{"compound": "VSe2H", "space_group": "R3m", "system": "sheet, 5 layers", "method": "vdW-DF3-opt1", "calculated bandgap [eV]": 0.89}
{"compound": "Y3IrB7", "space_group": "Cmcm", "method": "r²SCAN", "calculated bandgap [eV]": 0.00}